MnAlGe (space group Pnma) was studied in PET-OMat-S (machine-learned potential), where its frequency of the lowest Γ-point optical mode (negative values denote imaginary frequencies) equals 111.0 cm^-1.

Within r2SCAN, Sc₆SiAs₂Te₃ (space group C2/m) is found to have a single-crystal elastic constant C46 of -6.4 GPa.

Within PBEsol, CmO₂ (space group Fm3̄m) is found to have a ν (Hill average) of 0.347, a speed of sound (longitudinal, polycrystalline) of 4.777 km/s, a S-wave velocity of the polycrystalline material of 2.311 km/s and a Debye characteristic temperature from elastic data of 330.8 K.

NiPd₆Al₂ (space group Fmmm) was studied in r2SCAN, where its net spin moment equals 0.00 μB per atom.

C₁₀H₁₀CuN₂O₆P₂ (space group P1̄) was studied in r2SCAN+rVV10, where its ΔE_hull equals 215 meV/atom, its cohesive energy per atom equals 5.04 eV per atom and its volumetric mass density equals 1.99 g cm⁻³.

Within HSE06, Ti₄RuRh (space group P4/mmm) (on the lattice of Zr4RuRh) is found to have a calculated energy gap of 0.00 eV.

Within r2SCAN+rVV10, Nb₈Fe(1 0 1) (space group Fmmm) is found to have a surface formation energy of 2.78 J m⁻².

Within r2SCAN with independent particles and HSE06's gap, at 589 nm, CaFe2O4-type SrY₂O₄ is found to have a Δn at 589 nm (for hν < direct E_g) of 0.037 and a n at 589 nm (for ħω < direct E_g) of 1.93.